Simulation summary

With PET-OMat-S (machine-learned potential), we obtain for HfNiGe (space group P2_1/m, No. 11) a unit-cell volume (Z = 6) of 276.9 Å³.
With PET-OMAD-S (machine-learned potential), we obtain for Lu2Si2O7 (space group C2/m, No. 12) a unit cell volume of 279.9 Å³ and a number of atoms in the cell of 22.
Calculations on CsRbH2BrCl3 (space group C2, No. 5) with PET-OMat-S (machine-learned potential) yield a unit cell volume (16 atoms) of 502.3 Å³.
Calculations on KYCo2O6 (space group P4/mmm, No. 123) with DFT (PBEsol) yield a volume of the conventional unit cell of 104.0 Å³ and a number of formula units Z of 1.
Calculations on AgSc2Te4 (space group R-3m, No. 166) with DFT (r2SCAN) yield a volume of the conventional unit cell (hexagonal axes, Z = 3) of 611.5 Å³.
With DFT (PBEsol), we obtain for GeSiN2O (space group Cc, No. 9) a unit cell volume of 257.8 Å³ and a number of formula units Z of 4.
Calculations on HfAg (space group P4/nmm, No. 129) with DFT (r2SCAN) yield a cell volume V of 76.88 Å³, a number of formula units Z of 2 and a volume per atom of 19.22 Å³.
Calculations on Y3MnAu5 (space group R-3, No. 148) with r2SCAN+rVV10 yield a volume of the unit cell (hexagonal axes, Z = 6) of 1124 Å³ and a volume per atom of 20.82 Å³.